Task: estimate the r2SCAN meta-GGA result for monoclinic Cu2GeSe2S in Cc.
Answer: net magnetic moment 0.00 μB per formula unit

Task: estimate the HSEsol result for rhombohedral PtCo3Ni in R3m (remark: doubtful: the cell isn't fully relaxed; another spin order may be lower).
Answer: net magnetic moment 7.03 μB per formula unit

Q: What does HSE06 hybrid DFT give for Bi3AsTe6 in R3m?
A: The net magnetic moment is 0.00 μB per formula unit.

Task: estimate the rev-vdW-DF2 result for nitratine (NaNO3) in R-3c.
Answer: net magnetic moment 0.00 μB per formula unit

Task: estimate the r2SCAN meta-GGA result for VWSi2 in P21.
Answer: net magnetic moment 0.00 μB per formula unit

Task: estimate the r2SCAN meta-GGA result for La7Fe4C9 in C2/m.
Answer: net magnetic moment 0.00 μB per formula unit

Q: What does r2SCAN meta-GGA give for monoclinic Pt4Au5P in C2/m?
A: The net magnetic moment is 0.00 μB per formula unit.

Task: estimate the PBEsol+U result for tetragonal NdCoSb2 in P4/nmm (remark: other calculations of this phase find no net moment).
Answer: net magnetic moment 3.88 μB per formula unit

Task: estimate the PBEsol+SOC result for trigonal CeZrPd2Sb2 in P-3m1 (remark: not the ground state).
Answer: net magnetic moment 0.46 μB per formula unit

Task: estimate the DFT (PBE) result for rhombohedral lead zirconate in R3c.
Answer: net magnetic moment 0.00 μB per formula unit

Q: What does HSE06 hybrid DFT give for cubic Laves phase NpOs2?
A: The net magnetic moment is 0.00 μB per formula unit.

Q: What does r2SCAN meta-GGA give for orthorhombic mercuric oxide?
A: The net magnetic moment is 0.00 μB per formula unit.

Q: What does r2SCAN+U give for rhombohedral MgTi(BO3)2 in R-3?
A: The net magnetic moment is 0.00 μB per formula unit.

Task: estimate the r2SCAN+rVV10 result for PaHICl in R3m.
Answer: net magnetic moment 2.0 μB per formula unit

Q: What does r2SCAN meta-GGA give for orthorhombic Mn5In in Cmmm (remark: doubtful: it relaxed to a cell whose proportions differ from the given one's by over 8%; another spin order may be lower)?
A: The net magnetic moment is 18.69 μB per formula unit.

Q: What does RPBE give for RhCo3 in P-6m2?
A: The net magnetic moment is 5.79 μB per formula unit.

Task: estimate the r2SCAN meta-GGA result for Y5N3S2 in R-3m.
Answer: net magnetic moment 0.00 μB per formula unit

Q: What does DFT (PBE) give for trigonal CrNi4Tl in P3m1?
A: The net magnetic moment is 0.00 μB per formula unit.

Task: estimate the PBE+U result for tetragonal Cd2MnGeO5 in P4/nmm.
Answer: net magnetic moment 0.00 μB per formula unit

Task: estimate the r2SCAN meta-GGA result for cubic ScNb3C3 in Pm-3m.
Answer: net magnetic moment 0.00 μB per formula unit

Q: What does optB88-vdW give for orthorhombic TiVO4 in P2_12_12_1?
A: The net magnetic moment is 1.00 μB per formula unit.

Q: What does DFT-LDA give for orthorhombic TaRuCoAl in Pmmm (remark: doubtful: the run may have ended in a false, metastable or unconverged electronic or spin state)?
A: The net magnetic moment is 0.12 μB per formula unit.

Q: What does r2SCAN meta-GGA give for orthorhombic HoOsSi in Pnma (remark: 4f moments left out)?
A: The net magnetic moment is 0.00 μB per formula unit.

Task: estimate the HSE06+D3 result for tetragonal Bi15Po2O16Cl15 in P4mm.
Answer: net magnetic moment 0.00 μB per formula unit